Compound, Symmetry, Method, Remark, Energy of formation [eV/atom], experiment
Mg₄In₄Sn, I4/mmm, DFT (r2SCAN), -, -0.10, -
Li4SmHg3, Cmcm, DFT (r2SCAN), -, -0.33, -
KTlWO₄, Pnma, r²SCAN+rVV10, -, -2.08, -
double perovskite LiLa₂ReO₆, -, DFT (r2SCAN), -, -2.86, -
RbKLaNbO5, P4/nmm, hybrid DFT (HSE06), -, -2.73, -
Lu3NiPd2In3, P-62m, DFT (r2SCAN), -, -0.76, -
ScAuSi, F-43m, r²SCAN+rVV10, -, -0.73, -
La₂TiVO₆, R3̄, r²SCAN+U, -, -3.44, -
V3CAs, Cmcm, r²SCAN+rVV10, -, -0.62, -
Zn(OH)2, Cmc21, r²SCAN+rVV10, -, -1.28, "Zn(OH)2 (epsilon, P212121): formation enthalpy -639.06 kJ/mol"
Mo₂CGe, P6₃/mmc, DFT (PBEsol), -, -0.17, -
SnSi2Ge3, P3m1, WC, doubtful: it includes the strain energy of another functional's geometry, 0.07, -
EuPtSn, Pnma, DFT (r2SCAN), -, -1.02, -
RaBa, Pm3̄m, DFT (r2SCAN), -, 0.01, -
K₃NaO₂, P4₂/mcm, DFT (r2SCAN), -, -1.17, -
AgCrF₅, C2/c, r²SCAN+U, -, -2.29, -